At the PET-OMat-S (machine-learned potential) level, tetragonal Ni8P [I4/mmm] shows an average volume per atom of 11 Å³ per atom.